Calculated properties

## KBaIrH6 (F-43m)
DFT-r2SCAN results
V/N: 14.3 A^3/atom